DFT results

PBEsol+DMFT gives CoMoAs2 (P63/mmc) an electronic specific heat coefficient Cel/T of 6.356 mJ/(mol K²). r2SCAN predicts that Mn2As3 (R-3c) has a distance to the convex hull of 145 meV per atom, an atomisation energy per atom of 3.23 eV per atom, a density of states at the Fermi energy of 0.35 per eV per atom, an unrenormalised electronic heat capacity coefficient of 4.15 mJ/(mol K²) and a calculated density of 6.30 g cm⁻³. PBEsol+DMFT gives beta-CoGa (at p = 6 GPa) an electronic specific heat coefficient Cel/T of 3.518 mJ/(mol K²). PBEsol+DMFT gives trigonal SrCuO6I (P-31m, trigonal) an electronic specific heat coefficient Cel/T of 19.953 mJ/(mol K²). r2SCAN gives rhombohedral Zr3CuZn8 (R3m, rhombohedral) a distance to the convex hull of 84 meV per atom, an atomisation energy per atom of 2.96 eV per atom, a density of states at the Fermi energy of 0.36 per eV per atom, an unrenormalised electronic heat capacity coefficient of 10.3 mJ/(mol K²) and a calculated density of 7.52 g cm⁻³. PBEsol+DMFT predicts that hexagonal Co7Ag (P-6m2, hexagonal) (-1.2% axial strain in the [11-20] direction) has an electronic specific heat coefficient Cel/T of 170.80 mJ/(mol K²). PBEsol+DMFT gives rhombohedral SrCa2Pd9 (R-3m, rhombohedral) an electronic specific heat coefficient Cel/T of 32.65 mJ/(mol K²). r2SCAN gives danburite (CaSi2B2O8) a heat capacity at constant volume (50 K) of 16 J/(mol K), a heat capacity at constant volume (100 K) of 57 J/(mol K), a heat capacity at constant volume (200 K) of 130 J/(mol K), a heat capacity at constant volume (298 K) of 183 J/(mol K), a heat capacity at constant volume (600 K) of 268 J/(mol K) and a heat capacity at constant volume (1000 K) of 302 J/(mol K).